Ca3Cu2O4Br2 homobilayer by r2SCAN+rVV10 (remark: this method failed a lab check: normal stiffness) => interfacial normal stiffness 35.5 GPa/nm
ThNI homobilayer by r2SCAN+rVV10 (remark: this method failed a lab check: normal stiffness) => interfacial normal stiffness 31.7 GPa/nm